DFT results

With r2SCAN+rVV10, we obtain for rhombohedral NaDySe$_2$ (R-3m) (T/K = 600) a median speed (heat carriers along the worst direction) of 1.2 km/s and a median lifetime (heat carriers along the worst direction) of 5.8 ps.

With r²SCAN, we obtain for BaRhIrO6 (P312) (at 300 K) a median speed (heat carriers along the worst direction) of 1.4 km/s and a median lifetime (heat carriers along the worst direction) of 12 ps.

Calculations on monoclinic tellurium(IV) oxide (C2/c) (T/K = 300) with r2SCAN+rVV10 yield a median speed (heat carriers along the worst direction) of 1.2 km/s and a median lifetime (heat carriers along the worst direction) of 11 ps.

Calculations on monoclinic PdSiSe$_3$ (C2/m) (T/K = 300) with r2SCAN+rVV10 yield a median speed (heat carriers along the worst direction) of 0.89 km/s and a median lifetime (heat carriers along the worst direction) of 29 ps.

Calculations on monoclinic SrMn$_4$O$_8$ (C2/m) (T/K = 300) with r2SCAN+U yield a median speed (heat carriers along the best direction) of 4.2 km/s and a median lifetime (heat carriers along the best direction) of 3.7 ps.

Calculations on monoclinic sodium yttrium diphosphate (P2$_1$) (T/K = 300) with r²SCAN yield a median speed (heat carriers) of 2.2 km/s.

Calculations on CrV2S6 (P2/c) (at 600 K) with r2SCAN+rVV10 yield a median speed (heat carriers along the best direction) of 2.5 km/s and a median lifetime (heat carriers along the best direction) of 5.3 ps.

With r²SCAN, we obtain for trigonal Rb$_2$W$_3$O$_9$(TeO$_3$) (P31c) (T/K = 600) a median speed (heat carriers along the best direction) of 1.4 km/s and a median lifetime (heat carriers along the best direction) of 1.1 ps.